Computed values

| formula | space group | case | theory | remark | result | observed |
|---|---|---|---|---|---|---|
| amorphous Si70P16Mg14 oxide | - | - | r2SCAN+rVV10 | a learned potential made the glass | ε_∞ 2.26; ε(0) 4.82 | - |
| C₁₂H₁₀CuN₄O₁₁ | P-1, #2 | - | r2SCAN+rVV10 | - | closest Cu–N contact distance 1.97 Å | - |
| CaBi₂O₆ | P-31m, #162 | +1% biaxial strain in the (0001) plane, other dimensions held | GGA-PBEsol | - | lowest optical phonon frequency at Γ (imaginary shown as negative) 73.82 cm^-1 | - |
| SrZn(SeO₃)₂ | P2₁/c, #14 | - | r2SCAN shifted to the HSE06 gap | - | refractive index in the long-wavelength limit 1.77; optical dielectric constant 3.14; real part of the complex refractive index at 589 nm 1.80; double refraction at long wavelengths 0.006; double refraction for 589 nm light 0.006; V-number 41 | - |
| EuMoO₄Cl | P-1, #2 | - | r²SCAN | - | m_e* 21.00 mₑ | - |
| BaAg₂Bi₂O₆ | C2/m, #12 | - | r²SCAN | - | electronic density of states at the Fermi level N(E_F) 0.043 per eV per atom | - |
| amorphous SiO₂-doped In₂O₃ (13.1 mol% SiO₂) | - | - | r2SCAN+rVV10 | a learned potential made the glass | constant-volume specific heat (harmonic approximation, 100 K) 0.169 kJ/(kg K); constant-volume specific heat (harmonic approximation, 150 K) 0.243 kJ/(kg K); constant-volume specific heat (harmonic approximation, 200 K) 0.300 kJ/(kg K); constant-volume specific heat (harmonic approximation, 250 K) 0.341 kJ/(kg K); constant-volume specific heat (harmonic approximation, 300 K) 0.371 kJ/(kg K); constant-volume specific heat (harmonic approximation, 400 K) 0.408 kJ/(kg K) | - |
| Ge₂H₆O₂Te | Cmcm, #63 | - | HSE03 | - | calculated band-gap energy 3.35 eV | - |
| (11-22) hexagonal niobium disilicide surface | - | - | LDA | - | work function Φ 4.68 eV | NbSi2 (P6222): work function = 4.19 eV (298 K) |
| (001) MgScPt surface | Pnma, #62 | 8.3 Å film | r²SCAN | - | specific surface energy 1.30 J m-2 | - |
| Hf₃ZrN₄ | Pm-3m, #221 | - | r²SCAN | - | mean atomic volume 11.7 Å3/atom | - |
| Pd₆PtAg | P4/mmm, #123 | - | r²SCAN | - | Curie temperature T_C 296 K; MFA critical temperature T_c 380 K; Curie–Weiss temperature 377 K; magnon bandwidth 781 meV | - |
| K5OsO6 | C2/m | - | r²SCAN | - | occupation n_3p per K atom 5.9; mean energy of the filled potassium 3p states measured from the valence band edge -13.92 eV; occupation n_5d per Os atom 4.8; mean energy of the filled osmium 5d states measured from the valence band edge -6.13 eV; occupation n_2p per O atom 5.0; mean energy of the filled oxygen 2p states measured from the valence band edge -3.21 eV | - |
| AgCo2F6 | P-1 | at 300 K | r2SCAN+U | - | a-axis lattice thermal conductivity of a single 100 nm grain 2.1 W/m-K; lattice contribution to the thermal conductivity along b within one grain of size 100 nm 3.0 W/m-K; intragrain lattice thermal conductivity along c for a grain size of 100 nm 3.3 W/m-K | - |
| BiAlO3 | R3m | - | r²SCAN | signs depend on the cell's orientation | ionic contribution to the Pockels coefficient r51 15.0 pm/V; ionic contribution to the Pockels coefficient r13 7.69 pm/V; ionic contribution to the Pockels coefficient r33 7.23 pm/V; ionic contribution to the Pockels coefficient r22 -5.42 pm/V | - |
| Ba₆Ag₅Ga | Immm, #71 | - | r²SCAN | - | interband part of Im ε(ω) at a photon energy of 3 eV 8.1; interband part of Im ε(ω) at a photon energy of 5 eV 4.4 | - |
| Tl₂PdCl₆ | Fm-3m, #225 | at 300 K | r2SCAN+rVV10 | - | phononic part of the thermal conductivity 0.51 W/m-K; lattice thermal conductivity κ_pure of isotopically pure material 0.52 W/m-K; lattice thermal conductivity at a grain size of 100 nm 0.42 W/m-K; lattice component of thermal diffusivity 0.33 mm²/s; volumetric specific heat at constant volume 1.56 MJ/(m³ K); heat-capacity-weighted mean anharmonic linewidth relative to frequency (%) 5.6 | - |
| monocalcium aluminate | P2₁/m, #11 | excess electron self-trapped as a small polaron | r²SCAN | - | polaron binding energy 0.47 eV; E_c − E_t 1.54 eV; energy cost of the lattice distortion 1.07 eV | - |
| BeGeP₂ | I-42d, #122 | phosphorus vacancy defect (Vac(P)) | DD-RSH-CAM | - | trap level E_t − E_v (1+/0) 0.64 eV; trap depth E_c − E_t (1+/0) 1.05 eV; trap level E_t − E_v (0/1−) 1.17 eV; trap depth E_c − E_t (0/1−) 0.51 eV | - |
| Al₈GaSi | P1, #1 | - | PET-OMAD-S (machine-learned potential) | doubtful | Voigt–Reuss–Hill shear modulus 26.22 GPa; Hill Young's modulus E_H 70.66 GPa; Voigt-Reuss-Hill Poisson ratio ν_VRH 0.347; v_L (polycrystal) 5.865 km/s; aggregate shear-wave velocity V_S 2.836 km/s; Debye temperature from elastic wave velocities 376.8 K | - |
| Sr₂LaYSe₄ | P2/m, #10 | - | r2SCAN+rVV10 | - | bare conduction-electron plasma energy E_p 3.97 eV; lowest principal unscreened plasma frequency 3.42 eV; lowest plasmon energy ħω_pl 1.89 eV; photon-energy span of the clear window above the plasmon 0.00 eV; absorptance averaged over the solar spectrum in the opaque limit 59 %; T_vis of a 10 nm film 83 % | - |
| W(110) on ZrO2(210) (polar orthorhombic hafnia structure) | - | - | r2SCAN+rVV10 with HSE06 band edges | - | electron barrier height 1.75 eV | - |
| potassium disilicate | Cc, #9 | - | revTPSS | - | calculated band-gap energy 4.69 eV | - |
| Ba₆RhIn₂ | P2₁/c, #14 | - | r²SCAN | - | average Bader volume per Ba atom 39.5 Å³; average Bader volume per Rh atom 37.4 Å³; average Bader volume per In atom 69.2 Å³ | - |